[DFT (r2SCAN)] SrLaRh5As2 [P4/mmm, No. 123]: volume = 18.5 Å³ per atom
[r²SCAN+D3(BJ)-ATM] RhTeBr [C2/m]: volume = 25.4 Å³ per atom
[DFT (r2SCAN)] DyPtAl [Pnma, No. 62]: permittivity at 633 nm (ε1) = -3.2, permittivity at 633 nm (ε2) = 15
[r²SCAN+rVV10] Cmcm ZrSi2(010) on Fm-3m SrO(100) (remark: this method failed a lab check: work of separation): work of separation = 2.25 J/m²
[r²SCAN+rVV10] Ba2GeTe2Se2 [P21/m, No. 11]: mean on site force constant (Ba) = 55 N/m, mean on site force constant (Ge) = 195 N/m, mean on site force constant (Te) = 69 N/m, mean on site force constant (Se) = 103 N/m
[SevenNet-l3i5 (machine-learned potential)] Y8Pd [P-62m, No. 189]: bulk modulus = 44 GPa
[r²SCAN+rVV10] FrDyCdSe3 [Cmcm, No. 63]: distance to the next valence band = 0.00 eV
[DFT (r2SCAN)] Sr6In2Ga [Fmmm, No. 69]: field gradient Vzz (In) = -3.88 ×10²¹ V/m², field gradient's asymmetry (In) = 0.22, quadrupole coupling size (In) = 72.4 MHz, highest NQR line (In) = 12.0 MHz, field gradient Vzz (Ga) = -1.48 ×10²¹ V/m², field gradient's asymmetry (Ga) = 0.65
[r²SCAN+rVV10 with HSE06 band edges] BiCuS2 [Pnma, No. 62], antisite Cu on the Bi sublattice, Δμ at the growth limit of lowest defect ΔH_f (remark: further charges may be stable): formation energy with Fermi level at valence band top (charge 0) = 1.67 eV, formation energy with Fermi level at valence band top (charge -1) = 1.68 eV, formation energy with Fermi level at valence band top (charge -2) = 1.87 eV
[an independent-particle absorption spectrum (r²SCAN, shifted to HSE06's gap)] Ca2InO(OH)3 [R3m, No. 160], gap: HSE06, wavelength: 589, thickness: 500: computed height of the onset of absorption above the band gap = 0.56 eV, refractive index at 589 nm = 3.88, birefringence at 589 nm = 2.661
[r²SCAN+rVV10] Cs2Er2PaS6 [C2/m] (remark: 4f levels left out): energy above hull = 0.0 meV/atom, density = 5.01 g/cm³, net moment without 4f moments = 1 μB per formula unit, formation energy with spin-orbit coupling = -2.100 eV/atom
[DFT (r2SCAN)] Mg2CrTaN4 [P2/m]: distance to the next valence band of its spin = 0.27 eV
[PBEsol+DMFT] CrVO4-type indium orthovanadate, +1% biaxial strain parallel to (001): largest lasting moment of a d shell in the paramagnet = 0.044 μB, largest instantaneous moment of a d shell = 1.476 μB
[DFT (r2SCAN)] BaPtSi4 [C2/m, No. 12]: reflectance (450 nm) = 51 %, reflectance (550 nm) = 53 %, reflectance (633 nm) = 53 %, reflectance (650 nm) = 53 %
[DFT (r2SCAN)] Sc3Mg4Pd4 [Immm]: wavelength (dip in reflectance) = 410 nm, reflectance (dip in reflectance) = 38 %
[SevenNet-0 (machine-learned potential)] Sr2GaNbO6 [Fm-3m, No. 225]: energy of formation = -2.67 eV per atom
[PBEsol+U] Ba3Fe2PtO9 [P63mc, No. 186] (remark: signs depend on the cell's orientation): piezoelectric stress coefficient (e15) = 0.47 C/m², piezoelectric stress coefficient (e31) = 0.41 C/m², piezoelectric stress coefficient (e33) = 0.59 C/m²
[r²SCAN0] MoPO4 [Cmcm, No. 63], at p = 15 GPa (remark: not the ground state): computed band gap = 3.86 eV
[r²SCAN with HSE06 band edges] C3A [I4/mmm, No. 139], Fe-for-Al substitution: emission width at 300 K (hole capture at charge -1) = 0.72 eV
[DFT-PBEsol] InAlPSb [Pmmm, No. 47]: density = 5.880 g/cm³, mean distance to the nearest neighbour = 2.926 Å, lattice constant a = 3.602 Å, lattice constant b = 4.613 Å, lattice constant c = 5.006 Å, mean distance from the Al site to its 14 nearest neighbours = 3.204 Å
[DFT (r2SCAN)] Zr6RhZn5 [Immm, No. 71]: interband ε2 (0.5 eV) = 72, interband ε2 (0.75 eV) = 50, interband ε2 (1 eV) = 41, interband ε2 (1.25 eV) = 31, interband ε2 (1.5 eV) = 25, interband ε2 (2 eV) = 24
[r²SCAN+rVV10] Cs2HgO2 (101) surface [I4/mmm, No. 139], Cs termination above O, from the bulk band edges: surface electron affinity = 0.73 eV
[SCAN] RbIrS2 [R-3m, No. 166]: computed smallest direct gap = 1.692 eV
[DFT (r2SCAN)] Ca2LaSnO [P4/mmm, No. 123]: unscreened plasma energy of free electrons = 3.09 eV, least unscreened plasma energy over polarisations = 3.03 eV, lowest plasmon = 8.51 eV, sunlight absorbed by an opaque piece = 60 %, daylight through a 10 nm film = 37 %, width of hyperbolic range = 0.00 eV
[hybrid DFT (HSE06)] yttrium(II) oxide [Fddd, No. 70]: computed band gap = 0.00 eV
[r²SCAN+rVV10] SrYAuTeSe2 [Cmcm]: energy above hull = 110 meV/atom, cohesive energy = 4.58 eV/atom, density = 6.66 g/cm³, formation energy with spin-orbit coupling = -1.570 eV/atom
[a dielectric-dependent hybrid with spin–orbit coupling] La0.5Bi0.5ScO3/LaScO3 interface grown on La0.5Bi0.5ScO3(001) (remark: this method failed a lab check: barrier for electrons): electron barrier from the first layer into the second = 1.57 eV
[HISS+SOC] MgCu2Se2 [P-3m1]: lowest optical phonon at the zone centre (negative if imaginary) = 89.50 cm⁻¹
[r²SCAN+rVV10] cubic ZnAl2O4(100) on a tetragonal ZnGa2Te4(100) substrate: work of separation = 0.823 J/m², shortest distance across = 1.86 Å, interface dipole = -0.262 eV
[optPBE-vdW] CuSn [P21/m, No. 11]: energy of formation = 0.05 eV per atom
[DFT (r2SCAN)] DyCo3B2 [P6/mmm] (remark: metallic, and in good metals electrons carry most of the heat): bulk over shear modulus = 1.50, longitudinal sound speed = 6.52 km/s, transverse sound speed = 3.88 km/s, mean sound speed = 4.29 km/s, Debye temperature = 580 K, minimum lattice thermal conductivity = 1.6 W/(m K)
[r²SCAN with spin–orbit coupling] ZrTi2Fe [P4/mmm, No. 123]: orbital moments (spins along c, Zr) = -0.002 μB, orbital moments (spins along c, Ti) = -0.010 μB, orbital moments (spins along a, Zr) = -0.002 μB